Computed values

## ordered La4Ge2.5Sn0.5 (I-4), neutral native Ge interstitial, 28-atom cell, μi = μi(pure element)
PBEsol results
formation energy: 0.50 eV

## La2SbO2 (I4/mmm)
r²SCAN results
mean Bader basin volume (La): 20.9 Å³
mean Bader basin volume (Sb): 46.3 Å³
mean Bader basin volume (O): 13.7 Å³

## RhGeTe (Pbca), Br on Te's site
HSE06 results
remark: further charges may be stable
transition level above valence band (+1/0): 0.66 eV
transition level below conduction band (+1/0): 0.00 eV

## LiVF3 (R3c)
the RPA on the spins' coupling (on r2SCAN+U's orbitals) results
remark: too small to rank the orders
lead of parallel spins by the RPA: 0.0 meV per magnetic atom